Simulation summary

1. Ba3Zn8 in #71: DFT (r2SCAN) (remark: metallic, and in good metals electrons carry most of the heat) B/G 4.84, vl 2.93 km s⁻¹, shear sound velocity 1.18 km s⁻¹, Debye sound velocity vD 1.33 km s⁻¹, Debye characteristic temperature 135 K, lower limit of lattice thermal conductivity 0.34 W m-1 K-1
2. Ru3Rh in #139: DFT (r2SCAN) incompressibility 323 GPa
3. a-Y16.5Si14.6Al7.3O55.5N6.2: DFT (r2SCAN) (remark: a learned potential made the glass) energy of formation (E_form) -3.143 eV/atom
4. GaAlN2(320) slab in #33: DFT (r2SCAN) surface formation energy 2.23 J/m²
5. C1b MnNiSb(100) slab, half a plane of Ni termination above MnSb: DFT (r2SCAN) magnetic moment within the atomic spheres of the uppermost Mn atoms 3.94 Bohr magnetons
6. CaSb(11-20) slab in #194, 14.2 Å film: DFT (r2SCAN) (remark: doubtful: the k-mesh, or the interpolation on it, may be too coarse) surface formation energy 0.56 J/m²
7. Ag2SnTe2S in #36, at 300 K: r2SCAN+rVV10 50% quantile of the κL-weighted phonon frequency distribution for a 100 nm grain size 22 cm^-1, 90% quantile of the κL-weighted phonon frequency distribution for a 100 nm grain size 76 cm^-1
8. ZrNbFe4Sn2 in #123, double counting: fixed, bands: r2scan, kelvin: 600: r2SCAN+DMFT at 600 K with a fixed double counting minimum of the magnetic-ion character at the VBM and at the CBM (DMFT, 0 if gapless or if the gap is set by a wide band) 0.00 %
9. NASICON-type LiTi2(PO4)3: DFT (r2SCAN) modulus of rigidity (G) 61.8 GPa, Young's modulus E 154 GPa, Poisson coefficient 0.25, mass per unit volume 2.94 g/cc, incompressibility K 95.1 GPa, A^U 0.47
10. Li6TeO6 in #148: DFT (r2SCAN) Te–O nearest-neighbor distance 1.93 Å, Li–O nearest-neighbor distance 1.94 Å
11. Mg2Mn3VS8 in #12: hybrid DFT (HSE06) calculated VBM–CBM gap 0.75 eV
12. Cs3RbTl2Br6 in #12: r2SCAN with spin–orbit coupling spin splitting of the valence band 0.00 meV, valence-band spin-splitting constant 0.00 eV Å, spin splitting of the conduction band 0.00 meV, coefficient α of the linear-in-k spin splitting in the conduction band 0.00 eV Å
13. TiNb5Ir2 in P-4m2: PBEsol with spin–orbit coupling median phonon energy weighted by contribution to the resistivity at 77 K 18 meV
14. YbPtIn in #189: DFT (r2SCAN) (remark: metallic, and in good metals electrons carry most of the heat) B/G 2.85, vl 3.35 km s⁻¹, shear sound velocity 1.64 km s⁻¹, Debye sound velocity vD 1.84 km s⁻¹, Debye characteristic temperature 197 K, lower limit of lattice thermal conductivity 0.48 W m-1 K-1
15. Na3Y2AcS6 in #12: DFT (r2SCAN) E_hull 20 meV/atom, cohesive energy of the solid 4.84 eV/atom, mass per unit volume 3.79 g/cc, DFT+SOC formation energy -2.115 eV/atom
16. SrFe2Sn2 in #59: DFT (r2SCAN) mean Sr Bader volume 19.7 Å3, mean Fe Bader volume 17.1 Å3, mean Sn Bader volume 30.7 Å3
17. Ta2Nb2C3 in R3m: DFT (r2SCAN) length of lattice vector a 3.128 Å, length of lattice vector c 30.73 Å, mass per unit volume 11.17 g/cc, mean nearest-neighbor separation 2.197 Å
18. Y5Ge2B8 in P4/mbm: DFT (r2SCAN) unscreened Drude plasma frequency ħω_p 2.70 eV, lowest bare plasma energy over all polarisations 2.43 eV, lowest bulk plasmon energy 17.27 eV, percentage of solar radiation absorbed by an opaque slab 53 %, T_vis of a 10 nm film 32 %, hyperbolic bandwidth 0.00 eV
19. double perovskite La2MgTiO6, vacant O site (Va_O), site 4e at 0.33 0.22 0.04: DD-RSH-CAM (remark: further charges may be stable) (+2/+1) double donor level above the valence band 4.00 eV, (+2/+1) double donor level below the conduction band 2.23 eV, (+1/0) donor level above the valence band 4.69 eV, donor ionization energy (+1/0) 1.54 eV
20. ScInTe3 in P21/m: optB88-vdW incompressibility 26 GPa
21. RbK2Mg2F7 in #139: DFT (r2SCAN) rubidium 4p occupation number per atom 6.0, Rb 4p-band center vs. VBM (occupied states) -6.45 eV, potassium 3p occupation number per atom 6.0, K 3p-band center vs. VBM (occupied states) -9.47 eV, fluorine 2p occupation number per atom 5.8, F 2p-band center vs. VBM (occupied states) -1.03 eV
22. Al4GaN5 in #71: DFT (r2SCAN) average volume per atom 8.5 Å^3/atom
23. LaPd2Ga in P63/mmc, on the lattice of ScPd2Ga: hybrid DFT (HSE06) calculated VBM–CBM gap 0.00 eV
24. Zn5SeS4 in #119, substitutional Li on the Zn site (Li_Zn), site 4e at 0 0 0.4, in the growth that favours it most: r2SCAN with HSE06 band edges energy of formation for net charge +1 with the electron chemical potential at the VBM 1.48 eV, energy of formation for net charge 0 with the electron chemical potential at the VBM 1.31 eV, energy of formation for net charge -1 with the electron chemical potential at the VBM 1.43 eV
25. SrRhInSn in #160: DFT (r2SCAN) formation energy -0.56 eV/atom
26. Ta2WS4Te2 in #156: r2SCAN+D3(BJ) (remark: doubtful: it includes the strain energy of another functional's geometry) formation energy -0.87 eV/atom
27. C30H22Br8Cd2N4O12 in P-1: r2SCAN+rVV10 H–O nearest-neighbor distance 0.98 Å, H–C nearest-neighbor distance 1.07 Å, C–O nearest-neighbor distance 1.23 Å, N–C nearest-neighbor distance 1.32 Å, smallest carbon–carbon separation d_min 1.36 Å, C–Br nearest-neighbor distance 1.88 Å
28. Hf2Sn in #140: PET-OMAD-S (machine-learned potential) lowest optical-branch frequency at the BZ center (negative for an imaginary mode) 43.24 cm^-1
29. Rb2FeNpO6 in #225: hybrid DFT (HSE06) calculated minimum direct band gap 2.42 eV, calculated band-gap energy (incl. SOC) 2.22 eV
30. WHf2S6 in #162: DFT-LDA average volume per atom 19.3 Å^3/atom
31. AcSnRuO6 in #163: DFT (r2SCAN) actinium 6d occupation number per atom 0.9, Ac 6d-band center vs. VBM (occupied states) -3.13 eV, actinium 5f occupation number per atom 0.4, Ac 5f-band center vs. VBM (occupied states) -2.56 eV, tin 5s occupation number per atom 0.6, Sn 5s-band center vs. VBM (occupied states) -6.33 eV
32. Ca(HF2)F in #64: DFT (r2SCAN) a-axis hole effective mass 6.7 m_0, hole effective mass along the c axis 9.2 m_0, hole effective mass along the b axis 14 m_0